Simulation summary

r²SCAN predicts that hexagonal Rh6LaSiSb3 (space group #187) has a unit cell volume (11 atoms) of 191.9 Å³.
r²SCAN predicts that trigonal Zn2CaP2 (space group #164) has a volume of the unit cell of 95.00 Å³ and a number of formula units Z of 1.
MACE-MPA-0 (machine-learned potential) gives LaLuO3 (space group R-3c) a cell volume V (hexagonal axes, Z = 6) of 442.6 Å³.
r2SCAN+rVV10 gives orthorhombic ZnCs2Ge3Te8 (space group #19) a cell volume V of 2023 Å³ and a number of formula units Z of 4.
DFT-LDA gives cubic In2Cu (space group #225) a cell volume of 234.0 Å³ and a number of atoms in the cell of 12.
RPBE gives CsCl-type PdLu a cell volume V (Z = 1) of 42.26 Å³ and a volume per atom of 21.13 Å³.
r²SCAN predicts that trigonal Sn2Cd4S3Te3 (space group #156) has a unit-cell volume of 304.6 Å³ and a number of formula units Z of 1.
r2SCAN+rVV10 predicts that trigonal Bi2Sr3 (space group #164) has a conventional cell volume of 200.0 Å³ and a number of formula units Z of 1.